| Crystal | Symmetry | Method | Result |
|---|---|---|---|
| BaAgSi | P213 | DFT-r2SCAN | Ba 5d contribution to N(EF) in states per eV per Ba atom 0.36; Ag 4d contribution to N(EF) in states per eV per Ag atom 0.074; Si 3p contribution to N(EF) in states per eV per Si atom 0.54 |
| orthorhombic Ni2RhPd | Pmmm | DFT-r2SCAN | Ni 3d contribution to N(EF) in states per eV per Ni atom 0.98; Rh 4d contribution to N(EF) in states per eV per Rh atom 0.85; Pd 4d contribution to N(EF) in states per eV per Pd atom 0.54 |